DFT results

Q: What does r2SCAN meta-GGA give for IrCuAl2 in Cmme?
A: The S_vib at 50 K is 7.2 J/(mol K), the S_vib at 100 K is 29.6 J/(mol K), the S_vib at 200 K is 74.0 J/(mol K), the S_vib at 298 K is 107.6 J/(mol K), the S_vib at 600 K is 173.2 J/(mol K) and the S_vib at 1000 K is 223.2 J/(mol K).